Compound  Space group  Method  Remark  Result
BaSbAs  Amm2  HSEsol  -  conventional cell volume (Z = 4) 377.2 Å³
Pd5Pt3Si  Imm2  r²SCAN  -  volume of the unit cell 265.3 Å³; number of atoms in the cell 18; volume per atom 14.74 Å³
Ba$_2$Mn$_2$Be$_2$As$_2$Te$_3$  I-4m2  r2SCAN+rVV10  -  unit cell volume 554.8 Å³; number of formula units Z 2
Zr$_2$Cu$_2$Zn  P4/mbm  r²SCAN  -  unit cell volume (Z = 2) 169.0 Å³
MgGeSe$_2$  R-3m  WC  -  unit cell volume (hexagonal axes) 255.5 Å³; number of formula units Z 3; volume per atom 21.29 Å³
Pb$_2$Cl$_5$F  I4mm  r²SCAN  -  cell volume V (Z = 2) 560.5 Å³
ZnCuAl$_4$O$_8$  F-43m  SevenNet-0 (machine-learned potential)  -  unit cell volume (Z = 4) 546.9 Å³; volume per atom 9.766 Å³
TlDySe$_2$  R-3m  r2SCAN+rVV10  -  cell volume (hexagonal axes, Z = 3) 340.4 Å³
Mn2FeNi2CoAl2  P-4m2  PET-OMat-S (machine-learned potential)  -  unit cell volume (8 atoms) 94.39 Å³; volume per atom 11.80 Å³
SnGeSi$_{18}$  Cm  r²SCAN  -  unit cell volume 834.9 Å³; number of formula units Z 2
Hg$_5$S$_3$Te$_2$  Imm2  PET-OMat-S (machine-learned potential)  -  unit-cell volume 612.7 Å³; number of formula units Z 2
indium monoantimonide  I4/m  PBEsol  -  unit-cell volume 434.3 Å³; number of atoms in the cell 16; volume per atom 27.15 Å³
LaYO$_4$  P1  PBEsol  -  conventional cell volume (Z = 2) 166.3 Å³
BaSiO3  R-3m  PBEsol  -  unit-cell volume (hexagonal axes, Z = 9) 525.8 Å³
orthorhombic cadmium diphosphide  -  HSE06+D3  -  cell volume (Z = 4) 269.3 Å³; volume per atom 22.44 Å³
GaNi$_2$Al  Fm-3m  PBEsol  -  cell volume V 188.2 Å³; number of formula units Z 4; volume per atom 11.76 Å³
lanthanum manganese aluminum sulfide La₃MnAlS₇  P6₃  r²SCAN  -  unit cell volume (Z = 2) 553.0 Å³
TiVMoB7  P2/m  r²SCAN  -  unit cell volume (20 atoms) 171.6 Å³; volume per atom 8.580 Å³
copper dichloride  C2/c  r2SCAN+D4  -  cell volume (12 atoms) 246.7 Å³
GaSb$_6$P$_2$As$_5$  R3m  WC  -  unit-cell volume (hexagonal axes) 1145 Å³; number of atoms in the cell 42
lithium alanate  P2$_1$/c  r2SCAN0  -  unit-cell volume 100.3 Å³; number of atoms in the cell 12
AuSiAs  R3m  PBEsol  -  cell volume V (hexagonal axes, Z = 3) 200.3 Å³
Pd$_5$Tl$_3$  Pbcm  r²SCAN  -  cell volume V 595.2 Å³; number of atoms in the cell 32; volume per atom 18.60 Å³
PbCrO$_3$  R3c  r2SCAN+U+rVV10  -  conventional cell volume (hexagonal axes) 342.6 Å³; number of atoms in the cell 30
RuCo$_4$NiPt$_2$  R-3m  PBEsol  -  unit cell volume (hexagonal axes) 293.6 Å³; number of formula units Z 3; volume per atom 12.23 Å³
Zr2W2C3  R-3m  r²SCAN  -  volume of the conventional unit cell (hexagonal axes, 21 atoms) 266.0 Å³; volume per atom 12.67 Å³
inverse Heusler Mn$_2$CoGe  -  PBEsol  doubtful  cell volume (16 atoms) 180.2 Å³; volume per atom 11.26 Å³
(AsCl$_4$)(BCl$_4$)  P-42m  r2SCAN+D4  -  cell volume (Z = 1) 277.6 Å³; volume per atom 27.76 Å³
Mn$_6$Pd$_7$Ge$_5$  Imm2  r²SCAN  -  unit cell volume (36 atoms) 550.4 Å³
Zn$_2$GaO$_2$N  Cmc2$_1$  HSE06  -  unit cell volume (24 atoms) 281.8 Å³
Y2MgSiO6  P21/c  r²SCAN  -  unit-cell volume (Z = 2) 206.6 Å³; volume per atom 10.33 Å³
Pr$_5$Si$_3$N$_9$  Cmce  r²SCAN  -  unit cell volume (136 atoms) 1918 Å³